1. Zn3BN3 (P4/mmm): HSE06 volume of the unit cell (Z = 1) 73.10 Å³, volume per atom 10.44 Å³
2. monoclinic gold lithium telluride AuLiTe<sub>4</sub> (P2/c): PBEsol volume of the conventional unit cell (Z = 2) 328.9 Å³